DFT results

At the r2SCAN shifted to the HSE06 gap level, TlPt2Se3 (space group P-3m1) shows a computed onset above band gap of 0.13 eV, an onset of direct absorption at 10 per μm of 1.47 eV, a direct absorption at 589 nm of 51 per μm and an efficiency of an ideal solar cell 0.5 μm thick by direct absorption of 27.8 %.